Calculated properties

CuMg on amorphous ZrO2 / r²SCAN with HSE06 band edges (remark: a learned potential made the glass; doubtful) / Schottky barrier Φp 4.33 eV
a-Nb0.6Zr0.4O2.3/4H-SiC stack / r²SCAN with hybrid band edges (remark: a learned potential made the glass) / VBO (4H-SiC − Nb0.6Zr0.4O2.3) 2.148 eV
a-ZrO2–Pd3Co interface / r²SCAN with HSE06 band edges (remark: a learned potential made the glass; doubtful) / Schottky barrier Φp 3.105 eV
a-Al2O3–Hf3Sn interface / r²SCAN with HSE06 band edges (remark: a learned potential made the glass; doubtful) / Schottky barrier Φp 4.676 eV
amorphous Hf0.9Be0.1O1.9 on GaN / r²SCAN with hybrid band edges (remark: a learned potential made the glass) / VBO (GaN − Hf0.9Be0.1O1.9) 1.084 eV
a-HfSiO4–Mg3Mo interface / r²SCAN with HSE06 band edges (remark: a learned potential made the glass; doubtful) / Schottky barrier Φp 5.007 eV
RuZn on amorphous Al2O3 / r²SCAN with HSE06 band edges (remark: a learned potential made the glass; doubtful) / Schottky barrier Φp 4.512 eV
a-ZrO2–Sb3Sr interface / r²SCAN with HSE06 band edges (remark: a learned potential made the glass; doubtful) / Schottky barrier Φp 4.083 eV
a-HfO2–crystalline AlW interface, interfacial oxygen 4.5 nm⁻² / r²SCAN with HSE06 band edges (remark: a learned potential made the glass; doubtful) / Schottky barrier Φp 4.024 eV
a-ZrO2–PbTc interface / r²SCAN with HSE06 band edges (remark: a learned potential made the glass; doubtful) / Schottky barrier Φp 3.839 eV
a-SiO2–Sn3Sc interface / r²SCAN with HSE06 band edges (remark: a learned potential made the glass; doubtful) / Schottky barrier Φp 5.294 eV
a-HfO2–crystalline Ta3NbC4 interface / r²SCAN with HSE06 band edges (remark: a learned potential made the glass; doubtful) / Schottky barrier Φp 3.886 eV